crystal & space group & system & theory & remark & result \\
\hline
BaPdGe$_2$ & R$\bar{3}$m & - & r2SCAN meta-GGA & - & ħω_p 3.91 eV; r.m.s. Fermi speed 6.43 ×10⁵ m/s; λ × ρ$_0$ 22.0 ×10⁻¹⁶ Ω m²; ω$_p$,min 2.75 eV; largest principal plasma frequency 4.37 eV; resistivity × MFP along the best axis 17.8 ×10⁻¹⁶ Ω m² \\
MoVPt$_2$Se$_8$ & P2 & - & MS-B86bl & - & average DOS within approximately ±0.4 eV of the Fermi level 0.299 states/eV per atom; DOS spin polarization near E$_F$ -32.48 %; largest atomic spin magnetic moment 1.517 Bohr magnetons \\
Sr5O4 & I4/m & - & DFT-LDA & doubtful: it includes the strain energy of another functional's geometry & formation enthalpy -2.68 eV/atom \\
monoclinic Mo$_{2}$DyCsO$_{8}$ & P2/c, No. 13 & at a temperature of 600 K & r2SCAN meta-GGA & - & median group velocity v$_g$ of the heat carriers in the most thermally resistive direction 0.89 km/s; median τ$_{ph}$ (heat carriers, lowest-κ direction) 1.3 ps \\